First-principles data

Task: estimate the PET-OMat-S (machine-learned potential) result for monoclinic Nb3 Ta4 (space group C2/m, No. 12).
Answer: unit-cell volume 255.8 Å³ and number of formula units Z 2

Q: What does GGA-PBEsol give for trigonal Co1 Cu1 Ni1 (space group P3m1, No. 156)?
A: The unit-cell volume (Z = 1) is 32.03 Å³.

Task: estimate the HSE06 hybrid DFT result for Ge4SnSSe4 (space group R3m).
Answer: unit-cell volume (hexagonal axes) 712.3 Å³ and number of formula units Z 3

Q: What does MS0 give for orthorhombic Cl5 In1 Mg1 (space group Immm, No. 71)?
A: The unit-cell volume (14 atoms) is 380.8 Å³ and the volume per atom is 27.20 Å³.

Q: What does r2SCAN meta-GGA give for SmRuGe (space group P4/nmm)?
A: The unit-cell volume (Z = 2) is 123.6 Å³.

Task: estimate the r2SCAN meta-GGA result for tetragonal BiNbO4 (bismuth niobate) (space group I41/a, No. 88).
Answer: unit-cell volume 321.4 Å³, number of formula units Z 4 and volume per atom 13.39 Å³

Task: estimate the GGA-PBEsol result for rhombohedral C2 Ta1 W1 (space group R-3m, No. 166).
Answer: unit-cell volume (hexagonal axes, 12 atoms) 127.5 Å³ and volume per atom 10.62 Å³

Q: What does r2SCAN meta-GGA give for trigonal Al1 Co1 Fe4 (space group P3m1, No. 156)?
A: The unit-cell volume (6 atoms) is 71.04 Å³.

Task: estimate the PET-MAD-S 1.6 (machine-learned potential) result for tetragonal ordered Sn0.75Si0.25 (space group P-4m2, No. 115).
Answer: unit-cell volume 124.9 Å³ and number of atoms in the cell 4

Task: estimate the r2SCAN meta-GGA result for tetragonal Al1 Cu1 Se4 Zn2 (space group I-42m, No. 121).
Answer: unit-cell volume 354.7 Å³, number of formula units Z 2 and volume per atom 22.17 Å³

Q: What does GGA-PBE give for monoclinic ordered Hf0.5Zr0.5Se2 (space group P21/c, No. 14)?
A: The unit-cell volume (12 atoms) is 308.2 Å³ and the volume per atom is 25.68 Å³.

Q: What does PET-MAD-S 1.6 (machine-learned potential) give for CsCl-type ruthenium aluminide?
A: The unit-cell volume (Z = 1) is 26.48 Å³.

Task: estimate the r2SCAN+U result for monoclinic Cu2 Ni1 O5 Si1 (space group C2/m, No. 12).
Answer: unit-cell volume (36 atoms) 404.6 Å³ and volume per atom 11.24 Å³

Q: What does GGA-PBE give for cubic In7 Mo1 (space group Im-3m, No. 229) (remark: not the ground state)?
A: The unit-cell volume is 388.9 Å³ and the number of formula units Z is 2.

Task: estimate the r2SCAN meta-GGA result for orthorhombic Ge2 Si1 (space group Imm2, No. 44).
Answer: unit-cell volume 261.7 Å³ and number of formula units Z 4

Task: estimate the r2SCAN meta-GGA result for Cu2MgSnS2Se2 (space group C2).
Answer: unit-cell volume 355.9 Å³ and number of formula units Z 2

Q: What does r2SCAN+rVV10 give for triclinic C18H12Br2N2Pd (space group P-1, No. 2)?
A: The unit-cell volume is 781.9 Å³ and the number of atoms in the cell is 70.

Q: What does r2SCAN+rVV10 give for AcBiSc14Te14 (space group Cmcm)?
A: The unit-cell volume is 3180 Å³, the number of formula units Z is 4 and the volume per atom is 26.50 Å³.

Q: What does r2SCAN meta-GGA give for scheelite-type potassium pertechnetate (space group I41/a, No. 88)?
A: The unit-cell volume (24 atoms) is 401.4 Å³.

Task: estimate the r2SCAN meta-GGA result for monoclinic Pt1 S8 Sn2 Zr1 (space group C2/m, No. 12).
Answer: unit-cell volume 549.4 Å³ and number of atoms in the cell 24

Q: What does r2SCANh give for triclinic Ir6 La1 O36 Y17 (space group P1, No. 1)?
A: The unit-cell volume (60 atoms) is 817.8 Å³.

Q: What does HSE06+D3 give for monoclinic ordered Hf0.5Zr0.5Cl2 (space group Pm, No. 6)?
A: The unit-cell volume is 127.7 Å³ and the number of atoms in the cell is 6.

Task: estimate the r2SCAN meta-GGA result for wurtzite-stannite copper cadmium germanium selenide.
Answer: unit-cell volume 369.6 Å³ and number of atoms in the cell 16

Task: estimate the MACE-MPA-0 (machine-learned potential) result for rhombohedral As1 B2 Ga2 Sb3 (space group R3m, No. 160).
Answer: unit-cell volume (hexagonal axes, 24 atoms) 533.9 Å³ and volume per atom 22.25 Å³